{"formula": "cubic sodium iridium germanide (Na3Ir4Ge4)", "sg": "I-43m", "xc": "r2SCAN", "volume of the conventional unit cell (22 atoms) [Å³]": 426.4, "volume per atom [Å³]": 19.38}
{"formula": "monoclinic ZrMgK2Se2S2", "sg": "P2/m", "xc": "PBEsol", "unit cell volume [Å³]": 192.8, "number of atoms in the cell": 8}
{"formula": "hexagonal AuFe4GeC2", "sg": "P-6m2", "xc": "rMS-RPBEl", "unit cell volume (Z = 1) [Å³]": 87.93, "volume per atom [Å³]": 10.99}
{"formula": "hexagonal zinc selenide (ZnSe)", "sg": "P63mc", "xc": "PBEsol", "unit cell volume [Å³]": 447.0, "number of formula units Z": 10}
{"formula": "hexagonal gold antimonide (Au2Sb)", "sg": "P63/mmc", "xc": "PET-OMAD-S (machine-learned potential)", "volume of the conventional unit cell [Å³]": 127.3, "number of formula units Z": 2, "volume per atom [Å³]": 21.21}
{"formula": "γ-Ca2GeO4", "xc": "PBE0", "unit-cell volume (28 atoms) [Å³]": 406.0}
{"formula": "hexagonal Na3Sb", "xc": "r2SCAN", "unit cell volume [Å³]": 232.2, "number of formula units Z": 2, "volume per atom [Å³]": 29.03}
{"formula": "cubic magnesium zirconium nitride (Mg3Zr12N16)", "sg": "Im-3m", "xc": "r2SCAN", "conventional cell volume (Z = 2) [Å³]": 742.1, "volume per atom [Å³]": 11.97}
{"formula": "delafossite CrCuO2", "xc": "r2SCAN+rVV10", "unit cell volume (hexagonal axes) [Å³]": 128.4, "number of formula units Z": 3}
{"formula": "orthorhombic AuLaBaS2Se", "sg": "Cmcm", "xc": "HSE06", "conventional cell volume [Å³]": 659.4, "number of formula units Z": 4, "volume per atom [Å³]": 27.47}
{"formula": "cubic rhodium zinc germanide (Rh2ZnGe)", "sg": "Fm-3m", "xc": "r2SCAN", "unit cell volume (Z = 4) [Å³]": 215.4}
{"formula": "trigonal Be4Cd2Se3Te3", "sg": "P3m1", "xc": "PET-OMAD-S (machine-learned potential)", "unit-cell volume [Å³]": 275.6, "number of atoms in the cell": 12}
{"formula": "In2AlP3", "sg": "P-3m1", "xc": "PBEsol", "unit cell volume [Å³]": 113.1, "number of formula units Z": 1, "volume per atom [Å³]": 18.85}
{"formula": "CuBe2", "sg": "Fd-3m", "xc": "r2SCAN", "cell volume V (Z = 8) [Å³]": 211.9, "volume per atom [Å³]": 8.830}
{"formula": "monoclinic Hg3MgS2Se2", "sg": "Cm", "xc": "PBEsol", "cell volume V (16 atoms) [Å³]": 423.3, "volume per atom [Å³]": 26.46}
{"formula": "CaMgSn6", "sg": "P4/mmm", "xc": "r2SCAN", "unit cell volume [Å³]": 209.0, "number of formula units Z": 1}
{"formula": "monoclinic HgRbIF2", "sg": "P21/m", "xc": "r2SCAN+rVV10", "unit cell volume [Å³]": 269.3, "number of atoms in the cell": 10}
{"formula": "Al2NP", "sg": "Pmc21", "xc": "PBEsol", "volume of the unit cell (Z = 2) [Å³]": 117.8}
{"formula": "monoclinic PdRb2SSe", "sg": "Cm", "xc": "PBEsol", "unit cell volume [Å³]": 1086, "number of atoms in the cell": 40}
{"formula": "orthorhombic hafnium titanium silicide (HfTiSi2)", "sg": "Amm2", "xc": "PBEsol", "unit-cell volume [Å³]": 125.3, "number of atoms in the cell": 8}
{"formula": "hexagonal niobium nickel aluminum silicide (Nb3NiAl3Si2)", "sg": "P-62m", "xc": "r2SCAN", "cell volume V [Å³]": 131.6, "number of atoms in the cell": 9}
{"formula": "Pt8GaGe2", "sg": "Immm", "xc": "HSE06", "cell volume V [Å³]": 337.5, "number of formula units Z": 2}
{"formula": "hexagonal close-packed Sr", "xc": "PBEsol", "unit-cell volume [Å³]": 104.5, "number of atoms in the cell": 2}
{"formula": "BaCO3", "sg": "R-3c", "xc": "r2SCAN+rVV10", "volume of the unit cell (hexagonal axes) [Å³]": 503.4, "number of formula units Z": 6}
{"formula": "CoPt4Ni3Si4", "sg": "Pm", "xc": "PBEsol", "cell volume V (12 atoms) [Å³]": 150.2}
{"formula": "PbCd5Te3S3", "sg": "P1", "xc": "PBEsol+D3(BJ)", "unit cell volume [Å³]": 353.7, "number of formula units Z": 1}
{"formula": "In3Ga3SbAs5", "sg": "Cm", "xc": "PBEsol", "volume of the unit cell (24 atoms) [Å³]": 632.6, "volume per atom [Å³]": 26.36}
{"formula": "tetragonal ZnAl2GeN4", "sg": "I-4", "xc": "r2SCAN", "cell volume [Å³]": 173.4, "number of atoms in the cell": 16}
{"formula": "orthorhombic Mn2TeO6", "sg": "Pbcn", "xc": "r2SCAN", "volume of the conventional unit cell [Å³]": 383.0, "number of formula units Z": 4}
{"formula": "rhombohedral intermetallic Ru2Co3Ni2", "sg": "R3m", "xc": "r2SCAN", "remark": "not the ground state", "unit-cell volume (hexagonal axes) [Å³]": 247.6, "number of formula units Z": 3}
{"formula": "HfRuCl6", "sg": "P-31m", "xc": "rev-vdW-DF2", "cell volume V [Å³]": 196.4, "number of atoms in the cell": 8}
{"formula": "monoclinic LaSbS2Br2", "sg": "P21/c", "xc": "r2SCAN+rVV10", "volume of the unit cell [Å³]": 1355, "number of atoms in the cell": 48}